Simulation summary

| formula | symmetry | method | unit cell volume [Å³] | number of formula units Z |
|---|---|---|---|---|
| Zn2MgCdS3Se | Pm, No. 6 | LDA | 174.7 | 1 |